Calculated properties

When a nanosheet of ZnCl2 (No. 166) (4L) is calculated with RPBE+D3+U, the cleaving energy is 0.19 J/m^2.

We ran PBE+D3(BJ) on a nanosheet of MoReS4 (No. 8) (1-layer-thick film) and found that its cleaving energy is 0.58 J/m^2.

When a nanosheet of Mg4H2O5 (No. 164) (2L) is calculated with PET-OMAD-S+D3(BJ) (machine-learned potential), the cleaving energy is 0.95 J/m^2.

We ran MACE-MPA-0+D3(BJ) (machine-learned potential) on a nanosheet of rhombohedral Sb2Se3 (1-layer-thick film) and found that its cleaving energy is 0.36 J/m^2.

When a nanosheet of Sb2SeTe2 (No. 160) (1-layer-thick film) is calculated with PBE+D3(BJ), the cleaving energy is 0.48 J/m^2.

When a nanosheet of VSnS2Se2 (No. 6) (2L) is calculated with PBE+D3(BJ), the cleaving energy is 0.45 J/m^2.

We ran PET-MAD-S 1.6+D3(BJ) (machine-learned potential) on a nanosheet of In4Se3S (No. 8) (2L) and found that its cleaving energy is 0.31 J/m^2.

When a nanosheet of Ti3SnS8 (No. 164) (2L) is calculated with optB88-vdW, the cleaving energy is 0.44 J/m^2.

We ran PBEsol+D3(BJ) on a nanosheet of BiSbSeTe2 (No. 160) (3L) and found that its cleaving energy is 0.82 J/m^2.

When a nanosheet of WSeS (No. 12) (1-layer-thick film) is calculated with r2SCAN+D3(BJ)-ATM, the cleaving energy is 0.32 J/m^2.

We ran DFT (LDA) on a nanosheet of r-BN (3L) and found that its cleaving energy is 0.19 J/m^2.

We ran DFT (LDA) on a sheet of NbMoS4 (C2/m) (1 layer) and found that its cleaving energy is 0.35 J/m^2.

When a nanosheet of TiSnSe4 (No. 11) (1-layer-thick film) is calculated with PBE+D3(BJ), the cleaving energy is 0.42 J/m^2.

We ran PBE+D3(BJ) on a sheet of BiScSe2Te (R3m) (3 layers) and found that its cleaving energy is 0.56 J/m^2.

We ran PET-OMat-S+D3(BJ) (machine-learned potential) on a nanosheet of GeP (No. 12) (1-layer-thick film) and found that its cleaving energy is 0.40 J/m^2.

When a nanosheet of SnBiSbTe4 (No. 160) (1-layer-thick film) is calculated with DFT (LDA), the cleaving energy is 0.38 J/m^2.

We ran rVV10 on a nanosheet of ZnWO4 (No. 15) (2L) and found that its cleaving energy is 0.45 J/m^2.

We ran MACE-MPA-0+D3(BJ) (machine-learned potential) on a nanosheet of Bi3SbSe2Te4 (No. 6) (2L) and found that its cleaving energy is 0.45 J/m^2.

When a nanosheet of WSeTe (No. 164) (2L) is calculated with rev-vdW-DF2, the cleaving energy is 0.38 J/m^2.

We ran PET-OMat-S+D3(BJ) (machine-learned potential) on a nanosheet of Bi2Te2S (No. 166) (1-layer-thick film) and found that its cleaving energy is 0.36 J/m^2.

We ran SevenNet-l3i5+D3(BJ) (machine-learned potential) on a nanosheet of Re3Se4Cl (No. 2) (1-layer-thick film) and found that its cleaving energy is 0.41 J/m^2.

When a sheet of InGaSe2 (P3m1) (2 layers) is calculated with PET-OMat-S+D3(BJ) (machine-learned potential), the cleaving energy is 0.31 J/m^2.

We ran PBE+D3(BJ) on a nanosheet of Bi2O2ClBr (No. 11) (2L) and found that its cleaving energy is 0.37 J/m^2.

When a nanosheet of 3R-GaSe (1-layer-thick film) is calculated with rVV10, the cleaving energy is 0.31 J/m^2.